First-principles data

r²SCAN predicts that Ti₃N (P6₃22) has a conventional cell volume of 110.9 Å³ and a number of formula units Z of 2.
r²SCAN gives Mg₂RhSn (P6₃/mmc) a unit cell volume of 153.4 Å³ and a number of atoms in the cell of 8.
PET-OMat-S (machine-learned potential) predicts that Ti₁₀AlGa (C2/m) has a unit cell volume of 404.5 Å³, a number of formula units Z of 2 and a volume per atom of 16.86 Å³.
MACE-MPA-0 (machine-learned potential) predicts that AuInCr₄S₈ (F4̄3m) has a unit cell volume of 1084 Å³, a number of atoms in the cell of 56 and a volume per atom of 19.35 Å³.